We ran r2SCAN on monoclinic Co2Dy3Ge4 (C2/m) and found that its DOS at EF is 0.46 per eV per atom.

We ran r2SCAN on tetragonal P2Pd7Te2Zn (I4/mmm) and found that its DOS at EF is 0.39 per eV per atom.

When CsCl-type HgLi is calculated with r2SCAN, the DOS at EF is 0.29 per eV per atom.

When monoclinic BaGe4LaPt4 (Pm) is calculated with r2SCAN, the DOS at EF is 0.48 per eV per atom.

We ran r2SCAN on Ti8Ir7Al15 (Imm2) and found that its DOS at EF is 0.53 per eV per atom.

We ran r2SCAN on monoclinic Mo4W (C2/m) and found that its DOS at EF is 0.52 per eV per atom.

When CrRh6In5 (Cmmm) is calculated with r2SCAN, the DOS at EF is 0.39 per eV per atom.

We ran r2SCAN on cubic HfInPdRh (F-43m) and found that its DOS at EF is 0.57 per eV per atom.

When tetragonal Mg2Sc3Y (P4/mmm) is calculated with r2SCAN, the DOS at EF is 1.04 per eV per atom.

When hexagonal AsAu2SbSr2 (P-6m2) is calculated with r2SCAN+rVV10, the DOS at EF is 0.059 per eV per atom.

We ran r2SCAN on orthorhombic BaNi10Y (Pmmm) and found that its DOS at EF is 0.77 per eV per atom.

We ran r2SCAN on orthorhombic AlLa2Ru2 (Cmce) and found that its DOS at EF is 0.58 per eV per atom.

We ran r2SCAN on Nb2(PO4)3 (Pbcn) and found that its DOS at EF is 0.18 per eV per atom.

When tetragonal Au2BiMg2 (P4/mbm) is calculated with r2SCAN, the DOS at EF is 0.33 per eV per atom.

When La2NiScS5 (Cmc21) is calculated with r2SCAN, the DOS at EF is 0.12 per eV per atom.

When orthorhombic CaIrMg4 (Pmma) is calculated with r2SCAN, the DOS at EF is 0.49 per eV per atom.

When orthorhombic Ca3Ga9Zn2 (Immm) is calculated with r2SCAN, the DOS at EF is 0.31 per eV per atom.

When tetragonal Hf2Pt9V (P4/mmm) is calculated with r2SCAN, the DOS at EF is 0.36 per eV per atom.

We ran r2SCAN on hexagonal Ca2Si3Zn6 (P-62m) and found that its DOS at EF is 0.19 per eV per atom.

When monoclinic CoNi2 (C2/m) is calculated with r2SCAN, the DOS at EF is 0.82 per eV per atom.

When orthorhombic B6FeLu2 (Pbam) is calculated with r2SCAN, the DOS at EF is 0.14 per eV per atom.

We ran r2SCAN on cubic Ca2GaZn (Fm-3m) and found that its DOS at EF is 0.48 per eV per atom.

When monoclinic Ba8Pd2Pt (C2/m) is calculated with r2SCAN, the DOS at EF is 0.67 per eV per atom.

We ran r2SCAN on cubic SrZn (Pm-3m) and found that its DOS at EF is 0.66 per eV per atom.

When YMg11In (C2/m) is calculated with r2SCAN, the DOS at EF is 0.34 per eV per atom.

When Mg4IrBi (C2/c) is calculated with r2SCAN, the DOS at EF is 0.38 per eV per atom.

We ran r2SCAN on hexagonal CoIn3Mg3Pd2 (P-62m) and found that its DOS at EF is 0.33 per eV per atom.

When Sc4GaAl3 (R-3m) is calculated with r2SCAN, the DOS at EF is 0.35 per eV per atom.

When MgAu4Zn2Al (R-3m) is calculated with r2SCAN, the DOS at EF is 0.24 per eV per atom.

When In2Ga4Bi (P2/m) is calculated with r2SCAN, the DOS at EF is 0.40 per eV per atom.

We ran r2SCAN on hexagonal Ga5PdSc3 (P-62m) and found that its DOS at EF is 0.26 per eV per atom.

When hexagonal Ir12La2P7 (P-6) is calculated with r2SCAN, the DOS at EF is 0.55 per eV per atom.